Calculated properties

1. tetragonal ZrO₂ (001)/cubic ScNiSb (110) heterostructure, lattice match 2: r2SCAN+rVV10 with HSE06 band edges valence offset (film less substrate) -4.58 eV, conduction offset (film less substrate) 0.756 eV